We ran r2SCAN meta-GGA on Nb2Se in C2/m and found that its per-atom electron population of the occupied Nb(4d) states is 4.2, its occupied Nb 4d band center relative to the Fermi level is -2.32 eV, its per-atom electron population of the occupied Se(4p) states is 4.3 and its occupied Se 4p band center relative to the Fermi level is -4.99 eV.
We ran r2SCAN meta-GGA on La3RhIr2Sn3 in P-62m and found that its per-atom electron population of the occupied Ir(5d) states is 8.1, its occupied Ir 5d band center relative to the Fermi level is -2.25 eV, its per-atom electron population of the occupied Sn(5s) states is 1.3, its occupied Sn 5s band center relative to the Fermi level is -7.56 eV, its per-atom electron population of the occupied Sn(5p) states is 2.7 and its occupied Sn 5p band center relative to the Fermi level is -2.77 eV.
When Nb2V5W2 in P-1 is calculated with r2SCAN meta-GGA, the per-atom electron population of the occupied Nb(4d) states is 4.4, the occupied Nb 4d band center relative to the Fermi level is -1.91 eV, the per-atom electron population of the occupied V(3d) states is 3.9, the occupied V 3d band center relative to the Fermi level is -1.39 eV, the per-atom electron population of the occupied W(5d) states is 5.0 and the occupied W 5d band center relative to the Fermi level is -2.38 eV.
When IrBr2Cl in C2/m is calculated with r2SCAN+rVV10, the per-atom electron population of the occupied Ir(5d) states is 7.6, the VBM-referenced center of mass of the occupied Ir 5d partial DOS is -2.41 eV, the per-atom electron population of the occupied Br(4p) states is 5.2, the VBM-referenced center of mass of the occupied Br 4p partial DOS is -3.35 eV, the per-atom electron population of the occupied Cl(3p) states is 5.3 and the VBM-referenced center of mass of the occupied Cl 3p partial DOS is -3.97 eV.